Computed values

Q: What does r²SCAN give for SmOF (space group R-3m)?
A: The vibrational entropy at 50 K is 4.2 J/(mol K), the vibrational entropy at 100 K is 17.4 J/(mol K), the vibrational entropy at 200 K is 45.9 J/(mol K), the vibrational entropy at 298 K is 69.3 J/(mol K), the vibrational entropy at 600 K is 116.7 J/(mol K) and the vibrational entropy at 1000 K is 153.9 J/(mol K).

Task: estimate the r²SCAN result for TlCuHfSe3 (space group Cmcm).
Answer: vibrational entropy at 50 K 54.0 J/(mol K), vibrational entropy at 100 K 119.4 J/(mol K), vibrational entropy at 200 K 209.4 J/(mol K), vibrational entropy at 298 K 265.8 J/(mol K), vibrational entropy at 600 K 369.0 J/(mol K) and vibrational entropy at 1000 K 444.6 J/(mol K)

Q: What does r²SCAN+U give for La2AlCrO6 (space group C2/m)?
A: The vibrational entropy at 50 K is 12 J/(mol K), the vibrational entropy at 100 K is 46 J/(mol K), the vibrational entropy at 200 K is 123 J/(mol K), the vibrational entropy at 298 K is 192 J/(mol K), the vibrational entropy at 600 K is 342 J/(mol K) and the vibrational entropy at 1000 K is 464 J/(mol K).

Q: What does r²SCAN give for Cu2Ru3O8 (space group C2/m)?
A: The vibrational entropy at 50 K is 12 J/(mol K), the vibrational entropy at 100 K is 51 J/(mol K), the vibrational entropy at 200 K is 146 J/(mol K), the vibrational entropy at 298 K is 233 J/(mol K), the vibrational entropy at 600 K is 426 J/(mol K) and the vibrational entropy at 1000 K is 584 J/(mol K).

Task: estimate the r²SCAN result for NaLuP2S6 (space group P-1).
Answer: vibrational entropy at 50 K 36 J/(mol K), vibrational entropy at 100 K 100 J/(mol K), vibrational entropy at 200 K 209 J/(mol K), vibrational entropy at 298 K 290 J/(mol K), vibrational entropy at 600 K 449 J/(mol K) and vibrational entropy at 1000 K 573 J/(mol K)

Task: estimate the r²SCAN result for C40 NbSi2.
Answer: vibrational entropy at 100 K 11.1 J/(mol K), vibrational entropy at 200 K 39.6 J/(mol K), vibrational entropy at 298 K 63.3 J/(mol K), vibrational entropy at 600 K 111.6 J/(mol K) and vibrational entropy at 1000 K 149.1 J/(mol K)
Experiment gives NbSi2 (P6222) a standard entropy of 69.9 J/(mol K) (hexagonal, 298 K).

Task: estimate the r²SCAN+U result for Ni2MnSnO6 (space group R3).
Answer: vibrational entropy at 50 K 5 J/(mol K), vibrational entropy at 100 K 29 J/(mol K), vibrational entropy at 200 K 98 J/(mol K), vibrational entropy at 298 K 164 J/(mol K), vibrational entropy at 600 K 312 J/(mol K) and vibrational entropy at 1000 K 433 J/(mol K)

Task: estimate the r²SCAN+rVV10 result for Au2Se (space group P4/nmm).
Answer: vibrational entropy at 50 K 34.8 J/(mol K), vibrational entropy at 100 K 70.5 J/(mol K), vibrational entropy at 200 K 116.1 J/(mol K), vibrational entropy at 298 K 144.9 J/(mol K), vibrational entropy at 600 K 196.5 J/(mol K) and vibrational entropy at 1000 K 234.3 J/(mol K)

Q: What does r²SCAN give for Zn3MnSe4 (space group P-43m)?
A: The vibrational entropy at 50 K is 38.4 J/(mol K), the vibrational entropy at 100 K is 108.0 J/(mol K), the vibrational entropy at 200 K is 218.4 J/(mol K), the vibrational entropy at 298 K is 292.0 J/(mol K), the vibrational entropy at 600 K is 427.2 J/(mol K) and the vibrational entropy at 1000 K is 528.8 J/(mol K).

Task: estimate the r²SCAN result for NdAl3(BO3)4 (space group R32).
Answer: vibrational entropy at 50 K 10 J/(mol K), vibrational entropy at 100 K 42 J/(mol K), vibrational entropy at 200 K 138 J/(mol K), vibrational entropy at 298 K 238 J/(mol K), vibrational entropy at 600 K 488 J/(mol K) and vibrational entropy at 1000 K 714 J/(mol K)

Task: estimate the r²SCAN+rVV10 result for WSeS (space group P-6m2).
Answer: vibrational entropy at 50 K 6.0 J/(mol K), vibrational entropy at 100 K 21.6 J/(mol K), vibrational entropy at 200 K 54.0 J/(mol K), vibrational entropy at 298 K 78.9 J/(mol K), vibrational entropy at 600 K 128.1 J/(mol K) and vibrational entropy at 1000 K 165.6 J/(mol K)

Q: What does r²SCAN give for ullmannite-type BiIrSe?
A: The vibrational entropy at 50 K is 11.1 J/(mol K), the vibrational entropy at 100 K is 37.5 J/(mol K), the vibrational entropy at 200 K is 79.5 J/(mol K), the vibrational entropy at 298 K is 107.4 J/(mol K), the vibrational entropy at 600 K is 158.4 J/(mol K) and the vibrational entropy at 1000 K is 196.2 J/(mol K).

Q: What does r²SCAN give for hcp Ag?
A: The vibrational entropy at 50 K is 6.7 J/(mol K), the vibrational entropy at 100 K is 18.4 J/(mol K), the vibrational entropy at 200 K is 33.9 J/(mol K), the vibrational entropy at 298 K is 43.5 J/(mol K), the vibrational entropy at 600 K is 60.7 J/(mol K) and the vibrational entropy at 1000 K is 73.4 J/(mol K).
When Ag (native silver, Fm-3m) is measured, the standard entropy is 42.55 J/(mol K) (298 K).

Q: What does r²SCAN+rVV10 give for Gd2SnI2 (space group P-3m1)?
A: The vibrational entropy at 50 K is 44.5 J/(mol K), the vibrational entropy at 100 K is 107.5 J/(mol K), the vibrational entropy at 200 K is 187.0 J/(mol K), the vibrational entropy at 298 K is 235.0 J/(mol K), the vibrational entropy at 600 K is 321.5 J/(mol K) and the vibrational entropy at 1000 K is 385.0 J/(mol K).

Task: estimate the r²SCAN result for VFeP (space group Pnma).
Answer: vibrational entropy at 50 K 1.5 J/(mol K), vibrational entropy at 100 K 11.1 J/(mol K), vibrational entropy at 200 K 37.8 J/(mol K), vibrational entropy at 298 K 60.6 J/(mol K), vibrational entropy at 600 K 108.0 J/(mol K) and vibrational entropy at 1000 K 145.2 J/(mol K)

Q: What does r²SCAN+rVV10 give for ordered MgTe0.8S0.2 (space group I-4m2)?
A: The vibrational entropy at 50 K is 12.4 J/(mol K), the vibrational entropy at 100 K is 28.2 J/(mol K), the vibrational entropy at 200 K is 53.8 J/(mol K), the vibrational entropy at 298 K is 71.6 J/(mol K), the vibrational entropy at 600 K is 105.2 J/(mol K) and the vibrational entropy at 1000 K is 130.2 J/(mol K).